DFT results

formula  symmetry  theory  result
CaFe15InSi15O48  P1, no. 1  r2SCAN+U  unit cell volume 884.8 Å³; number of atoms in the cell 80
B2 RuAl  Pm-3m  r2SCAN meta-GGA  cell volume V (2 atoms) 26.52 Å³; volume per atom 13.26 Å³
LaLuMn2Al6  Fm-3m  MACE-MPA-0 (machine-learned potential)  conventional cell volume 763.2 Å³; number of formula units Z 4; volume per atom 19.08 Å³
BaIrO3  Pm-3m  PBE0  unit cell volume (5 atoms) 64.35 Å³
chromium rhenium oxide (Cr3ReO8)  P2/m, no. 10  r2SCAN meta-GGA  unit cell volume (Z = 1) 120.0 Å³; volume per atom 10.00 Å³
potassium tin oxide (K2Sn2O5)  C2/m, no. 12  DFT (PBEsol)  volume of the conventional unit cell 322.6 Å³; number of atoms in the cell 18
Kr  Fm-3m  vdW-DF3-opt2  unit cell volume 175.8 Å³; number of atoms in the cell 4
potassium manganese chromium oxide (K3MnCrO8)  R3m, no. 160  r2SCAN+U  volume of the conventional unit cell (hexagonal axes, 39 atoms) 606.8 Å³; volume per atom 15.56 Å³
chalcopyrite CGSe  I-42d, no. 122  MACE-MPA-0 (machine-learned potential)  cell volume 363.2 Å³; number of formula units Z 4
lanthanum scandium aluminum oxide (La7ScAl8O24)  Pm-3m, no. 221  r2SCAN meta-GGA  cell volume V 427.6 Å³; number of atoms in the cell 40; volume per atom 10.69 Å³
barium indium phosphide (Ba6In2P)  P2_1/c, no. 14  r2SCAN meta-GGA  unit cell volume (18 atoms) 849.8 Å³; volume per atom 47.21 Å³
LiNi4Sb  F-43m  PET-OMat-S (machine-learned potential)  unit cell volume 311.8 Å³; number of atoms in the cell 24
Hf3Ta4TiSi4  Amm2  HSE06 hybrid DFT  cell volume V 403.3 Å³; number of formula units Z 2; volume per atom 16.80 Å³
Dy-Cu-Mn-Sn compound DyCuMnSn2  P4/nmm, no. 129  DFT (PBE)  unit cell volume (10 atoms) 211.8 Å³; volume per atom 21.18 Å³
ordered Zr1.5Ti0.5PbN  P3m1, no. 156  r2SCAN meta-GGA  unit cell volume 138.2 Å³; number of atoms in the cell 8
silver metaniobate  Im-3, no. 204  r2SCAN meta-GGA  volume of the unit cell (40 atoms) 484.8 Å³
Pb3Hg5S6Se2  P3m1, no. 156  r2SCAN+rVV10+SOC  unit cell volume 466.8 Å³; number of formula units Z 1
Na8ZnMn2O3F8  Cm, no. 8  r2SCAN+U  volume of the conventional unit cell (Z = 2) 508.2 Å³
strontium bismuth niobium oxide (SrBiNbO6)  P-31c, no. 163  r2SCAN meta-GGA  unit cell volume 275.2 Å³; number of atoms in the cell 18
YAcNpO6  P-31c  r2SCAN meta-GGA  volume of the unit cell 299.0 Å³; number of atoms in the cell 18
lithium zinc phosphide  Cmc2_1, no. 36  MACE-MPA-0+D3(BJ) (machine-learned potential)  cell volume (12 atoms) 175.8 Å³
beryllium zinc sulfide (BeZnS2)  P-4m2, no. 115  PET-OMat-S (machine-learned potential)  unit cell volume 68.77 Å³; number of formula units Z 1
Co-Al compound Co2Al  P6_3/mmc, no. 194  EAM (force field)  unit cell volume 75.60 Å³; number of formula units Z 2
Y-Pt-In compound Y2Pt2In  P4/mbm, no. 127  r2SCAN meta-GGA  cell volume V 219.9 Å³; number of formula units Z 2